aluminium hydride (AlH$_{3}$) (space group R$\bar{3}$c) by DFT (r2SCAN) → total magnetic moment per formula unit 0.00 μB